First-principles data

LAK predicts that MnFe₂Co in P4mm, tetragonal has a DOS near EF (about ±0.4 eV) of 0.520 states/eV per atom, a spin polarisation of the electronic states near the Fermi level of -51.91 % and a maximum local spin moment of 3.442 Bohr magnetons.
DFT-PBEsol predicts that Mg₃Lu₂Sc in P3̄m1, trigonal has a DOS near EF (about ±0.4 eV) of 1.018 states/eV per atom, an energy of mixing ΔE_mix (reference states: MgLu and MgSc, both in space group Pm3̄m) of 5.624 meV per atom, a G_Hill of 26.73 GPa, a Hill Young's modulus EH of 67.85 GPa, a Γ-point frequency of the computational cell's topmost phonon branch of 241.6 1/cm and a Poisson's ratio (Hill) of 0.269.